First-principles data

crystal & symmetry & functional & remark & result \\
\hline
Li$_2$MgSnTe$_4$ & P2/m & HSE & - & volume of the unit cell (Z = 1) 211.0 Å³ \\
wurtzite aluminum arsenide & P6$_3$mc & GGA-PBE & - & cell volume V 94.19 Å³; number of formula units Z 2; volume per atom 23.55 Å³ \\
TiNb$_6$C & I4/mmm & r²SCAN+rVV10 & - & cell volume V 260.8 Å³; number of formula units Z 2 \\
ScW$_2$Ge & P$\bar{1}$ & r²SCAN & - & cell volume 841.4 Å³; number of atoms in the cell 48; volume per atom 17.53 Å³ \\
K3AlH6 & P21/c & r²SCAN & - & cell volume (Z = 2) 303.2 Å³; volume per atom 15.16 Å³ \\
nickel sesquioxide & P2$_1$/m & r²SCAN+U & - & unit cell volume (Z = 2) 101.1 Å³; volume per atom 10.11 Å³ \\
Ge$_2$SiC & P3m1 & PET-MAD-S 1.6 (machine-learned potential) & - & cell volume (4 atoms) 65.75 Å³; volume per atom 16.44 Å³ \\
MgMnSe$_2$ & P4/mmm & HSE & not the ground state & unit cell volume (12 atoms) 246.1 Å³; volume per atom 20.51 Å³ \\
CdAu$_2$O$_4$ & I4$_1$/amd & r²SCAN+U & - & unit cell volume (28 atoms) 439.9 Å³ \\
Ca$_2$CuAlAs$_2$Se & P2/m & r²SCAN & - & cell volume V (14 atoms) 304.1 Å³ \\
(BrF$_5$)(ClF$_5$) & Cm & r²SCAN+rVV10 & - & unit-cell volume (Z = 2) 332.2 Å³ \\
α-GeSe & Pnma & LDA & - & unit cell volume (8 atoms) 172.8 Å³ \\
thio-LISICON Li$_4$GeS$_4$ & - & r²SCAN & - & conventional cell volume (36 atoms) 672.8 Å³ \\
sodium nitrate & P4$_3$32 & r²SCAN+rVV10 & - & conventional cell volume 480.2 Å³; number of formula units Z 4 \\
NiCuAl & I4mm & GGA-PBEsol & - & cell volume 70.19 Å³; number of formula units Z 2 \\
SrLaSb & I4/mmm & r²SCAN+rVV10 & - & volume of the unit cell 411.8 Å³; number of atoms in the cell 12 \\